Computed values

CdSnPAs (I2_12_12_1), -2% equibiaxial strain in (100) | DFT (r2SCAN) | longest P–X distance (X = first-shell neighbor): 2.567 Å | out-of-plane strain ε⊥ for the (100) orientation: 2.265 %